Calculated properties

Formula, Space group, System, Theory, Remark, Result
TlDySe₂ (thallium dysprosium selenide), "R3̄m, #166", free holes, r2SCAN + spin-orbit coupling, -, Seebeck coefficient at 900 K (doping 1e+18 per cm³) 488 μV/K; Seebeck coefficient at 900 K (doping 1e+19 per cm³) 293 μV/K; Seebeck coefficient at 900 K (doping 1e+20 per cm³) 127 μV/K
chalcopyrite BeGeN₂, -, negative charge carriers (e⁻), r2SCAN + spin-orbit coupling, -, Seebeck coefficient at 900 K (doping 1e+18 per cm³) -611 μV/K; Seebeck coefficient at 900 K (doping 1e+19 per cm³) -414 μV/K; Seebeck coefficient at 900 K (doping 1e+20 per cm³) -225 μV/K; Seebeck coefficient at 900 K (doping 1e+21 per cm³) -83 μV/K
BiAlO₃ (bismuth aluminum oxide), "Pmc2₁, #26", free holes, r2SCAN + spin-orbit coupling, -, Seebeck coefficient at 900 K (doping 1e+18 per cm³) 678 μV/K; Seebeck coefficient at 900 K (doping 1e+19 per cm³) 481 μV/K; Seebeck coefficient at 900 K (doping 1e+20 per cm³) 295 μV/K; Seebeck coefficient at 900 K (doping 1e+21 per cm³) 164 μV/K
CaPt₃O₆ (calcium platinum oxide), "Cmmm, #65", free holes, r2SCAN + spin-orbit coupling, "The undoped crystal's own electrons and holes change the coefficient by 10 μV/K or more up to 10¹⁸ per cm³ at 300 K, up to 10²⁰ at 600 K and up to 10²⁰ at 900 K, and the second set's often at heavier doping and lower temperature too. Those values hang on the gap, and on giving electrons and holes the same relaxation time. r2SCAN usually makes a gap too narrow. HSE06 gives these bands a gap of 1.02 eV", Seebeck coefficient at 900 K (doping 1e+18 per cm³) 150 μV/K; Seebeck coefficient at 900 K (doping 1e+19 per cm³) 156 μV/K; Seebeck coefficient at 900 K (doping 1e+20 per cm³) 193 μV/K; Seebeck coefficient at 900 K (doping 1e+21 per cm³) 123 μV/K
BiCuSnS4, Imma, electrons, HSE06 + spin-orbit coupling, -, Seebeck coefficient at 900 K (doping 1e+18 per cm³) -123 μV/K; Seebeck coefficient at 900 K (doping 1e+19 per cm³) -160 μV/K; Seebeck coefficient at 900 K (doping 1e+20 per cm³) -148 μV/K
Sr2ZnSi2O7, P-421m, electrons, r2SCAN + spin-orbit coupling, -, Seebeck coefficient at 900 K (doping 1e+18 per cm³) -535 μV/K; Seebeck coefficient at 900 K (doping 1e+19 per cm³) -338 μV/K; Seebeck coefficient at 900 K (doping 1e+20 per cm³) -157 μV/K
SrCa₂O₃ (strontium calcium oxide), "P3̄m1, #164", free holes, r2SCAN + spin-orbit coupling, -, Seebeck coefficient at 900 K (doping 1e+18 per cm³) 832 μV/K; Seebeck coefficient at 900 K (doping 1e+19 per cm³) 634 μV/K; Seebeck coefficient at 900 K (doping 1e+20 per cm³) 436 μV/K; Seebeck coefficient at 900 K (doping 1e+21 per cm³) 247 μV/K
Ag₂MgO₄ (silver magnesium oxide), "I4₁/a, #88", free holes, r2SCAN + spin-orbit coupling, "The undoped crystal's own electrons and holes change the coefficient by 10 μV/K or more up to 10¹⁸ per cm³ at 900 K, and the second set's often at heavier doping and lower temperature too. Those values hang on the gap, and on giving electrons and holes the same relaxation time. r2SCAN usually makes a gap too narrow; The holes are so heavy that they may hop rather than move in bands, which the calculation assumes", Seebeck coefficient at 900 K (doping 1e+18 per cm³) 473 μV/K; Seebeck coefficient at 900 K (doping 1e+19 per cm³) 707 μV/K; Seebeck coefficient at 900 K (doping 1e+20 per cm³) 515 μV/K; Seebeck coefficient at 900 K (doping 1e+21 per cm³) 318 μV/K